Calculated properties

Compound, Space group, Case, Theory, Remark, Formation energy with Fermi level in mid gap [eV]
ordered inverse spinel Zn2TiO4, -, "missing Zn atom (V_Zn), 4a site (0, 0.24, 0), most favorable growth conditions for the defect", r²SCAN with HSE06 band edges, -, 1.07
Li2SrGeS4, I-42m, "Ge vacancy, in the growth that favours it most", r²SCAN with HSE06 band edges, further charges may be stable, 2.42
2H-WSe2, -, "substitutional vanadium on the W site, in the growth environment that most promotes this defect", r²SCAN+rVV10 with HSE06 band edges, -, -0.13
Cu2CdSnTe4, I-42m, "Sn on Cu's site, in the growth that favours it most", r²SCAN+rVV10 with HSE06 band edges, further charges may be stable, 1.48
bismuth gallium sulfide BiGa2S4, #126, "missing Ga atom (V_Ga), 4d site at (0.25, 0.75, 0), at the chemical potential limit giving the lowest defect formation energy", r²SCAN with HSE06 band edges, further charges may be stable, 1.37
LuAG (Lu3Al5O12), -, "missing O atom (V_O), in the growth environment that most promotes this defect", r²SCAN with HSE06 band edges, further charges may be stable, 0.66
rutile TiO2, -, "substitutional Zn on the Ti site (Zn_Ti), in the growth environment that most promotes this defect", r²SCAN with HSE06 band edges, -, 0.95
GeSiS3, #14, "substitutional As on the Ge site (As_Ge), in the growth environment that most promotes this defect", r²SCAN+rVV10 with HSE06 band edges, -, 1.25
ScAl7N8, Cm, "interstitial H, in the growth that favours it most", r²SCAN with HSE06 band edges, -, 1.54
silver magnesium indium fluoride AgMgInF6, #102, "substitutional Al on the Mg site (Al_Mg), in the growth environment that most promotes this defect", r²SCAN with HSE06 band edges, further charges may be stable, 1.47
ordered Mg0.5Hg0.5Se, #156, "substitutional Li on the Mg site (Li_Mg), in the growth environment that most promotes this defect", r²SCAN+rVV10 with HSE06 band edges, -, 0.30
silver manganese oxide AgMnO4, #14, "substitutional Sr on the Ag site (Sr_Ag), in equilibrium with the host's decomposition products", r²SCAN with HSE06 band edges, -, 0.04
calcium magnesium oxide Ca2MgO3, #164, "Ca antisite on the Mg site (Ca_Mg), in the growth environment that most promotes this defect", r²SCAN with HSE06 band edges, -, 0.02
Ho2Si4CN6, P21/c, "O on N's site, site 4e at 0.26 0.53 0.78, in the growth that favours it most", r²SCAN with HSE06 band edges, -, 0.12
Ge2SiS4, #14, "S antisite on the Ge site (S_Ge), crystallographic site 4e at (0.03, 0.17, 0.28), synthesis conditions most favoring the defect", r²SCAN+rVV10 with HSE06 band edges, -, 1.73
strontium lanthanum gallium oxide SrLaGaO4, #107, "substitutional Li on the Sr site (Li_Sr), in the growth environment that most promotes this defect", r²SCAN with HSE06 band edges, -, 1.09
Mg2VN3, Cmc21, "Mg vacancy, in the growth that favours it most", r²SCAN with HSE06 band edges, -, 4.47
Cd2GeSiAs4, #82, "substitutional Al on the Si site (Al_Si), in the growth environment that most promotes this defect", r²SCAN+rVV10 with HSE06 band edges, -, 0.20
Sr2CuGaO3S, P4/nmm, "Ga vacancy, in the growth that favours it most", r²SCAN with HSE06 band edges, further charges may be stable, 1.80
strontium lanthanum gallium oxide Sr2LaGaO5, #69, "H in an interstitial position (H_i), in the growth environment that most promotes this defect", r²SCAN with HSE06 band edges, -, 0.66
CdZn4Te4S, #44, "substitutional Li on the Zn site (Li_Zn), 4d site at (0, 0.41, 0.05), at the chemical potential limit giving the lowest defect formation energy", r²SCAN+rVV10 with HSE06 band edges, -, -0.03
lithium strontium phosphide Li4SrP2, #166, "Li antisite on the Sr site (Li_Sr), in the growth environment that most promotes this defect", r²SCAN with HSE06 band edges, -, 0.77
Ag2MgSiS4, #82, "H in an interstitial position (H_i), in the growth environment that most promotes this defect", r²SCAN with HSE06 band edges, -, 1.69
ordered Ba1.5Ca0.5Si, #72, "substitutional K on the Ba site (K_Ba), 4a site (0, 0, 0.25), most favorable growth conditions for the defect", r²SCAN with HSE06 band edges, -, 0.69